Calculated properties

Within r2SCAN, the interface between Ti₅Ge₃ and AlP (001) is found to have an interface energy of 0.72 J/m².
Within r2SCAN, Ga₄Ca₃Si₂ (C2/m, monoclinic) is found to have a colour CIELAB (L*) of 74, a colour CIELAB (a*) of 1, a colour CIELAB (b*) of -3 and a colour CIELAB (C*) of 3.
EuAsO₂I (P2₁/m, monoclinic) was studied in r2SCAN, where its volume equals 22.2 Å³/atom.
triclinic Gd₂Si₂O₇ was studied in r2SCAN shifted to the HSE06 gap, where its onset of direct absorption at 1 per μm equals 6.80 eV, its calculated onset above band gap equals 0.39 eV, its onset of direct absorption at 10 per μm equals 7.39 eV, its direct absorption at 589 nm equals 0.00 per μm and its efficiency of an ideal solar cell 0.5 μm thick by direct absorption equals 0.0 %.